La2ZrO5 [Pnma] / r2SCAN / theoretical density: 5.65 g/cm^3 / ΔE vs. competing phases: 23 meV/atom / cohesive energy: 7.21 eV atom⁻¹
MgCdSe2 [Pmc21] / r2SCAN / theoretical density: 4.446 g/cm^3 / mean nearest-neighbour distance: 2.592 Å / a-axis length: 4.282 Å / unit cell dimension b: 7.389 Å / lattice parameter c: 6.956 Å / min. NN distance for Cd: 2.656 Å
TaHoN2 [No. 166] / r2SCAN / theoretical density: 12.94 g/cm^3 / D(EF): 0.315 per eV per atom
Ga2MgGeN4 [No. 121] / r2SCAN+rVV10 / theoretical density: 5.30 g/cm^3 / ΔE vs. competing phases: 24 meV/atom / cohesive energy: 4.62 eV atom⁻¹
Be3Ni2Co [No. 164] / r2SCAN / theoretical density: 6.57 g/cm^3 / ΔE vs. competing phases: 0 meV/atom / cohesive energy: 4.64 eV atom⁻¹ / D(EF): 0.25 per eV per atom
Cu4ZrIn [No. 216] / r2SCAN / theoretical density: 8.754 g/cm^3 / mean nearest-neighbour distance: 2.628 Å / a-axis length: 7.042 Å / In-site bond length averaged over the 16 nearest neighbours: 2.952 Å
amorphous Ge38S38Te24 / r2SCAN+rVV10 (remark: a learned potential made the glass) / mass per unit volume: 4.08 g/cm^3
PdSbO4 [No. 65] / r2SCAN+rVV10 / theoretical density: 7.02 g/cm^3 / ΔE vs. competing phases: 33 meV/atom / cohesive energy: 4.16 eV atom⁻¹ / D(EF): 0.18 per eV per atom
SnHoGe [No. 63] / r2SCAN / theoretical density: 8.46 g/cm^3 / ΔE vs. competing phases: -8 meV/atom / D(EF): 0.39 per eV per atom
La2Mo2O7 [Pnnm] / r2SCAN+U / theoretical density: 6.56 g/cm^3 / ΔE vs. competing phases: 67 meV/atom
AuLiO2 [No. 98] / r2SCAN / theoretical density: 8.33 g/cm^3 / ΔE vs. competing phases: 16 meV/atom / cohesive energy: 3.65 eV atom⁻¹
glassy Al2O3–La2O3–SiO2–Y2O3 (62.4 mol% Al2O3, 13.8 mol% La2O3, 16.5 mol% SiO2, 7.3 mol% Y2O3) / a learned potential / mass per unit volume: 3.710 g/cm^3 / number density n: 77.290 atoms/nm³ / average cation CN: 4.902